When Y3Rh9In3Si2 [P-62m] is calculated with r²SCAN, the zz component of the Si electric-field-gradient tensor in its principal axis system is -1.96 ×10²¹ V/m² and the electric field gradient asymmetry η at the silicon nucleus is 0.00.
We ran r²SCAN on LaNbSn [P4/nmm] and found that its zz component of the La electric-field-gradient tensor in its principal axis system is -2.05 ×10²¹ V/m², its electric field gradient asymmetry η at the lanthanum nucleus is 0.00, its absolute value of the nuclear quadrupole coupling constant of lanthanum is 10.2 MHz, its La NQR frequency ν_NQR (highest line) is 2.19 MHz, its zz component of the Nb electric-field-gradient tensor in its principal axis system is 1.29 ×10²¹ V/m² and its electric field gradient asymmetry η at the niobium nucleus is 0.00.
We ran r²SCAN on ScMgZn10 [Pmmm] and found that its zz component of the Sc electric-field-gradient tensor in its principal axis system is 1.34 ×10²¹ V/m², its electric field gradient asymmetry η at the scandium nucleus is 0.31, its absolute value of the nuclear quadrupole coupling constant of scandium is 7.11 MHz, its Sc NQR frequency ν_NQR (highest line) is 1.51 MHz, its zz component of the Mg electric-field-gradient tensor in its principal axis system is 1.05 ×10²¹ V/m² and its electric field gradient asymmetry η at the magnesium nucleus is 0.11.
When Sc9Ga3O2 [P-3m1] is calculated with r²SCAN, the zz component of the O electric-field-gradient tensor in its principal axis system is -0.04 ×10²¹ V/m².
We ran r²SCAN on Ca2La3Pd2 [C2/m] and found that its zz component of the Ca electric-field-gradient tensor in its principal axis system is 2.62 ×10²¹ V/m², its electric field gradient asymmetry η at the calcium nucleus is 0.15, its absolute value of the nuclear quadrupole coupling constant of calcium is 2.59 MHz, its Ca NQR frequency ν_NQR (highest line) is 0.553 MHz, its zz component of the Pd electric-field-gradient tensor in its principal axis system is -7.58 ×10²¹ V/m² and its electric field gradient asymmetry η at the palladium nucleus is 0.53.
We ran r²SCAN on ScRhGaAl4 [P4/mmm] and found that its zz component of the Sc electric-field-gradient tensor in its principal axis system is -1.25 ×10²¹ V/m², its electric field gradient asymmetry η at the scandium nucleus is 0.00, its absolute value of the nuclear quadrupole coupling constant of scandium is 6.64 MHz, its Sc NQR frequency ν_NQR (highest line) is 1.42 MHz, its zz component of the Rh electric-field-gradient tensor in its principal axis system is 0.81 ×10²¹ V/m² and its electric field gradient asymmetry η at the rhodium nucleus is 0.00.
When yttrium oxide hydroxide (YO(OH)) [P2_1/m] is calculated with r²SCAN, the zz component of the Y electric-field-gradient tensor in its principal axis system is -1.99 ×10²¹ V/m², the electric field gradient asymmetry η at the yttrium nucleus is 0.14, the zz component of the H electric-field-gradient tensor in its principal axis system is 4.51 ×10²¹ V/m², the electric field gradient asymmetry η at the hydrogen nucleus is 0.00, the absolute value of the nuclear quadrupole coupling constant of hydrogen is 0.312 MHz and the H NQR frequency ν_NQR (highest line) is 0.234 MHz.
We ran r2SCAN+U on BaFe(BO3)2 [P-1] and found that its zz component of the Ba electric-field-gradient tensor in its principal axis system is -8.32 ×10²¹ V/m², its electric field gradient asymmetry η at the barium nucleus is 0.49, its absolute value of the nuclear quadrupole coupling constant of barium is 47.5 MHz, its Ba NQR frequency ν_NQR (highest line) is 24.6 MHz, its zz component of the Fe electric-field-gradient tensor in its principal axis system is 1.22 ×10²¹ V/m² and its electric field gradient asymmetry η at the iron nucleus is 0.65.